| Formula | Space group | Theory | Result |
|---|---|---|---|
| LiSrBO3 | P21/c | HSEsol | unit cell volume (24 atoms) 274.8 Å³ |
| MgPtSn | F-43m | r²SCAN | unit cell volume (12 atoms) 249.7 Å³ |
| Ti2Pd4Ni2B | I4/mmm | GGA-PBEsol | unit cell volume (Z = 2) 236.0 Å³; volume per atom 13.11 Å³ |
| Li2MgI2Br2 | Cmmm | r2SCAN+rVV10 | unit cell volume (Z = 2) 372.1 Å³ |
| Mo4CoPtNi2 | P4/mmm | GGA-PBEsol | unit cell volume 106.1 Å³; number of formula units Z 1 |
| B2 YZn | Pm-3m | GGA-PBEsol | unit cell volume (2 atoms) 43.61 Å³; volume per atom 21.80 Å³ |
| NbWSSe3 | P3m1 | GFN1-xTB (tight binding) | unit cell volume 107.0 Å³; number of formula units Z 1 |
| C13H9BrN2O2S | P21/c | r2SCAN+D3(BJ)-ATM | unit cell volume (Z = 4) 1223 Å³ |